DFT results

compound & space group & theory & remark & result \\
\hline
Be$_{3}$Ni$_{2}$Sc & P6/mmm & r2SCAN & - & cell volume V (Z = 1) 66.72 Å³; volume per atom 11.12 Å³ \\
Bi & Im-3m & LDA & - & unit cell volume (2 atoms) 59.47 Å³ \\
chalcopyrite GaAlAs2 & I-42d & PBEsol & - & volume of the unit cell 364.2 Å³; number of formula units Z 4; volume per atom 22.76 Å³ \\
BaSiO$_{2}$S & P4/mmm & PBE+D3 & - & unit cell volume 73.63 Å³; number of formula units Z 1; volume per atom 14.73 Å³ \\
RuPrNaH$_{6}$ & F$\bar{4}$3m & r2SCAN & - & cell volume (Z = 4) 369.9 Å³ \\
BiK$_{2}$LiCl$_{6}$ & R3 & PET-MAD-S 1.6 (machine-learned potential) & doubtful & unit-cell volume (hexagonal axes, 30 atoms) 828.1 Å³ \\
Ni$_{2}$La$_{2}$GeP & Amm2 & SevenNet-0 (machine-learned potential) & - & unit cell volume (12 atoms) 244.3 Å³ \\
LiGaSeS & I212121 & HISS+SOC & - & unit-cell volume 340.7 Å³; number of formula units Z 4 \\